Calculated properties

With r2SCAN with HSE06 band edges, we obtain for Mo_As in Ca2BiO2(AsO4) [Cmc2_1, orthorhombic] a number of unpaired electrons per defect of charge +1 of 0.00, a number of unpaired electrons per defect of charge 0 of 1 and a number of unpaired electrons per defect of charge -1 of 0.00. Calculations on a-Hf0.62La0.38O1.272N0.359 with r2SCAN (remark: a learned potential made the glass) yield an ε_s of 25.2.